DFT results

- WNbS$_4$ (C2/m): DFT-LDA cell volume 206.2 Å³, number of formula units Z 2